{"formula": "K3Ba2OsO6", "sg": "C2/m", "xc": "r²SCAN", "mean electron effective mass [m_e]": 3.80}
{"formula": "gallium nitride", "case": "(110)-oriented film, with a thickness of about 8 Å", "xc": "HSE06", "electron affinity [eV]": 4.8}
{"formula": "gallium antimonide", "case": "B hopping between interstitial positions, +1 charge state", "xc": "RPA+ on r2SCAN's orbitals", "migration barrier (in all three dimensions) [eV]": 0.73}
{"formula": "K2PdSe2", "sg": "Immm", "xc": "HSE06 with spin–orbit coupling", "undoped conductivity over relaxation time (900 K) [×10¹⁸ per Ω m s]": 0.00097}
{"formula": "V2WMo", "sg": "F-43m", "xc": "r²SCAN", "mean Bader basin volume (V) [Å³]": 11.0, "mean Bader basin volume (W) [Å³]": 19.0, "mean Bader basin volume (Mo) [Å³]": 16.9}
{"formula": "Pd12InSb3", "sg": "P4/mmm", "xc": "r²SCAN", "field gradient Vzz (In) [×10²¹ V/m²]": 0.88, "field gradient's asymmetry (In)": 0.00, "quadrupole coupling size (In) [MHz]": 16.5, "highest NQR line (In) [MHz]": 2.74}
{"formula": "Zr2Nb2CB3", "sg": "Cmmm", "xc": "MACE-MPA-0 (machine-learned potential)", "shear modulus (Hill average) [GPa]": 142.1, "Young's modulus (Hill average) [GPa]": 355.5, "Poisson's ratio (Hill average)": 0.251, "longitudinal speed of sound in a polycrystal [km/s]": 8.101, "transverse speed of sound in a polycrystal [km/s]": 4.673, "elastic Debye temperature [K]": 654.2}
{"formula": "HfSiC2", "sg": "Pmc21", "xc": "GGA-PBEsol", "lowest optical phonon at the zone centre (negative if imaginary) [cm⁻¹]": 74.43}